| crystal | space group | functional | DMC correction to E_coh [eV atom⁻¹] |
|---|---|---|---|
| Mg7Al22O40 | Cm, No. 8 | diffusion Monte Carlo on cohesion (with LDA's fixed nodes, against r²SCAN) | -0.06 |
| RbCO2F | P21/m, No. 11 | diffusion Monte Carlo on cohesion (with LDA's fixed nodes, against r²SCAN) | -0.03 |
| Be3Al2C3 | P3m1, No. 156 | diffusion Monte Carlo on cohesion (with LDA's fixed nodes, against r²SCAN) | -0.19 |
| MgZr2O5 | Cmcm, No. 63 | diffusion Monte Carlo on cohesion (with LDA's fixed nodes, against r²SCAN) | 0.03 |
| SrP2 | Pna21 | diffusion Monte Carlo on cohesion (with LDA's fixed nodes, against r²SCAN) | -0.14 |
| MgTe | F-43m, No. 216 | diffusion Monte Carlo on cohesion (with LDA's fixed nodes, against r²SCAN) | 0.07 |
| BaAl2As2O7 | R32, No. 155 | diffusion Monte Carlo on cohesion (with LDA's fixed nodes, against r²SCAN) | 0.00 |
| Sr5Si2N6 | C2/c, No. 15 | diffusion Monte Carlo on cohesion (with LDA's fixed nodes, against r²SCAN) | -0.04 |